First-principles data

Q: What does r²SCAN give for cubic K₂LiMnH₆ (potassium lithium manganese hydride) (No. 225)?
A: The net magnetic moment is 2.0 μB/formula unit.

Q: What does r²SCAN give for monoclinic Co₁₃Ir₂Pd₂B₂ (cobalt iridium palladium boride) (No. 10)?
A: The magnetic moment is 26.43 μB/formula unit.

Q: What does r²SCAN give for cubic Sc-Ni-Ga compound Sc₂NiGa (No. 225)?
A: The total spin moment per formula unit is 0.00 μB.

Q: What does r²SCAN give for monoclinic Np₂O₅ (neptunium oxide) (No. 15)?
A: The magnetic moment per formula unit is 0.00 μB.

Q: What does PBEsol give for rhombohedral BiFeO₃ (bismuth iron oxide) (No. 161) (remark: not the ground state)?
A: The total spin moment is 3.19 μB/formula unit.

Q: What does PBE give for cubic PdSnS (palladium tin sulfide) (No. 198)?
A: The net magnetic moment is 0.00 μB per formula unit.

Q: What does r2SCAN+rVV10 give for FeGeO3Br (R-3)?
A: The magnetic moment is 0.00 μB per formula unit.

Q: What does r2SCAN+rVV10 give for monoclinic Ag₂CuSe₂O₆ (No. 12)?
A: The total spin moment is 0.00 μB/formula unit.

Task: estimate the LDA result for trigonal NaLiVF₆ (sodium lithium vanadium fluoride) (No. 149) (remark: another spin order may be lower).
Answer: total magnetic moment 1.00 μB per formula unit

Q: What does r²SCAN give for monoclinic MgV₅H₆ (magnesium vanadium hydride) (No. 12)?
A: The magnetic moment is 0.00 μB per formula unit.

Task: estimate the r²SCAN result for Ti5AlPb2 (P4/mmm).
Answer: magnetic moment 0.00 μB/formula unit

Task: estimate the r²SCAN result for Na3Ga3Sb4 (I-43d).
Answer: net magnetisation per formula unit 0.00 μ_B